DFT results

Nb2S3(1 0 -1) slab in P21/m, top layer S, then S and S
functional: r2SCAN
outward shift δz of outer S atoms with respect to mid-slab: -0.07 Å